We ran r2SCAN on V₂Al (space group I4/mmm) and found that its volume of the conventional unit cell is 84.72 Å³ and its number of atoms in the cell is 6.
When TbNi₄Zn (space group F4̄3m) is calculated with r2SCAN, the unit-cell volume (Z = 4) is 320.4 Å³.